Computed values

| Formula | Space group | System | Method | Maximum power factor divided by relaxation time at 300 K [×10¹⁰ W/(m K² s)] | Maximum power factor divided by relaxation time at 600 K [×10¹⁰ W/(m K² s)] | Maximum power factor divided by relaxation time at 900 K [×10¹⁰ W/(m K² s)] |
|---|---|---|---|---|---|---|
| tetragonal LuBi₂O₄I | P4/mmm | conduction-band electrons | HSE06+SOC | 2.2 | 5.9 | 9.7 |
| orthorhombic BPS₄ | I222 | conduction-band electrons | HSE06+SOC | 8.3 | 20 | 34 |
| rhombohedral ordered Mg₀.₅Zn₀.₅Te | R3m | conduction-band electrons | HSE06+SOC | 1.6 | 4.3 | 13 |
| monoclinic AuBS₂ | C2/c | free holes | HSE06+SOC | 8.0 | 21 | 34 |